Simulation summary

Crystal; Space group; Case; Functional; Surface energy [J/m²]
TbRhSn; P-62m; (10-10) surface; DFT (r2SCAN); 1.39